We ran r2SCAN meta-GGA on rhombohedral Ca3SiO5 (R3m) (+0.5% uniaxial strain along [0001]) and found that its energy relative to the unstrained cell is 0.154 meV/atom and its uniaxial stress, positive in tension is 0.729 GPa.